Simulation summary

CdI2-type nickel dioxide, Hᵢ, Δμ from equilibrium with the host's decomposition products by r2SCAN+rVV10 with HSE06 band edges (remark: further charges may be stable) → formation energy for EF in the middle of the band gap -0.04 eV
zinc telluride, Cl_Te, at the chemical potential limit most favorable to the defect by r2SCAN+rVV10 with HSE06 band edges (remark: further charges may be stable) → formation energy for EF in the middle of the band gap 1.16 eV
tin tetrafluoride [I4/mmm, tetragonal], V_F, site 4e, (x, y, z) = (0, 0, 0.25), μ limit with the lowest defect E_form by r2SCAN+rVV10 with HSE06 band edges → formation energy for EF in the middle of the band gap -0.14 eV
Ba2SrWO6 [C2/m], O vacancy, site 8j at 0.04 0.27 0.32, in the growth that favours it most by r2SCAN with HSE06 band edges (remark: further charges may be stable) → formation energy for EF in the middle of the band gap -1.55 eV
CaSnF₆ [R-3, rhombohedral], Sn_Ca, at the chemical potential limit most favorable to the defect by r2SCAN with HSE06 band edges (remark: further charges may be stable) → formation energy for EF in the middle of the band gap -0.46 eV
wurtz-stannite Cu₂MgSiSe₄, N_Se, Wyckoff 2a (0, 0.7, 0.34), at the chemical potential limit that most favors the defect by r2SCAN with HSE06 band edges (remark: further charges may be stable) → formation energy for EF in the middle of the band gap 2.04 eV
ordered Cd₀.₂Zn₀.₈Se₀.₈S₀.₂ [Imm2, orthorhombic], Li_Zn, 4d (0, 0.4, 0.02), growth limit minimizing the defect's ΔHf by r2SCAN with HSE06 band edges → formation energy for EF in the middle of the band gap 0.09 eV
SrMgP3O2N5 [P21/c], N vacancy, site 4e at 0.32 0.02 0.7, in the growth that favours it most by r2SCAN with HSE06 band edges (remark: further charges may be stable) → formation energy for EF in the middle of the band gap 2.31 eV
Na₂BeB₂O₅ [C2/c, monoclinic], V_O, at (0.16, 0.33, 0.66), Wyckoff 8f, defect E_form minimized over allowed chemical potentials by r2SCAN with HSE06 band edges (remark: further charges may be stable) → formation energy for EF in the middle of the band gap 1.93 eV
Sr3Al2As4 [C2/c], Sr vacancy, site 8f at 0.12 0.37 0.54, in the growth that favours it most by r2SCAN+rVV10 with HSE06 band edges (remark: further charges may be stable) → formation energy for EF in the middle of the band gap 0.72 eV
BeSiAsP [Cc], Li on Be's site, in the growth that favours it most by r2SCAN with HSE06 band edges → formation energy for EF in the middle of the band gap 0.94 eV
tungsten(VI) oxytetrabromide [I4, tetragonal], V_O, Δμ from equilibrium with the host's decomposition products by r2SCAN+rVV10 with HSE06 band edges (remark: further charges may be stable) → formation energy for EF in the middle of the band gap 0.44 eV
AgZnVO4 [I-4], Zn on V's site, in equilibrium with the phases into which the crystal would decompose by r2SCAN with HSE06 band edges (remark: further charges may be stable) → formation energy for EF in the middle of the band gap 3.57 eV
BiSc(BO₃)₂ [R-3, rhombohedral], V_Sc, at the chemical potential limit most favorable to the defect by r2SCAN with HSE06 band edges → formation energy for EF in the middle of the band gap 0.90 eV
ordered Ba₀.₅Sr₀.₅AgTeF [P4mm, tetragonal], Ni_Ag, at the chemical potential limit most favorable to the defect by r2SCAN with HSE06 band edges → formation energy for EF in the middle of the band gap 0.92 eV
Bi₁₀Mo₃O₂₄ [C2, monoclinic], V_O, 4c site at fractional coordinates (0.11, 0.76, 0.42), growth optimized for forming this defect by r2SCAN with HSE06 band edges (remark: further charges may be stable) → formation energy for EF in the middle of the band gap -0.01 eV
germanium, Hᵢ, at the chemical potential limit most favorable to the defect by r2SCAN with HSE06 band edges → formation energy for EF in the middle of the band gap 2.27 eV
MoSeS [P-3m1], interstitial H, in the growth that favours it most by r2SCAN+rVV10 with HSE06 band edges (remark: further charges may be stable) → formation energy for EF in the middle of the band gap 1.85 eV
Mg2Zn3SeS4 [I-4m2], N on S's site, site 4f at 0 0.5 0.64, in the growth that favours it most by r2SCAN with HSE06 band edges → formation energy for EF in the middle of the band gap 1.68 eV
Ca₅Ga₂As₆ [Pbam, orthorhombic], C_As, at (0.16, 0.82, 0), Wyckoff 4g, synthesis conditions most conducive to this defect by r2SCAN with HSE06 band edges (remark: further charges may be stable) → formation energy for EF in the middle of the band gap 3.18 eV
ordered Sn₀.₈₇₅Ge₀.₁₂₅O₂ [Immm, orthorhombic], V_Ge, at the chemical potential limit most favorable to the defect by r2SCAN with HSE06 band edges → formation energy for EF in the middle of the band gap 8.67 eV
Ba4Ga2O7 [P21/c], Sn on Ga's site, site 4e at 0.07 0.07 0.2, in the growth that favours it most by r2SCAN with HSE06 band edges (remark: further charges may be stable) → formation energy for EF in the middle of the band gap 0.71 eV
SrCu₂GeS₄ [P3₂21, trigonal], Ge_Cu, at the chemical potential limit most favorable to the defect by r2SCAN with HSE06 band edges → formation energy for EF in the middle of the band gap 1.52 eV
ZnGa₂SiAs₄ [I-42m, tetragonal], Ga_Zn, at the chemical potential limit most favorable to the defect by r2SCAN with HSE06 band edges → formation energy for EF in the middle of the band gap 0.43 eV